DFT results

With PET-MAD-S 1.6 (machine-learned potential), we obtain for monoclinic Cu$_{2}$HgTiSSe$_{3}$ [Cm] a conventional cell volume of 361.0 Å³ and a number of atoms in the cell of 16.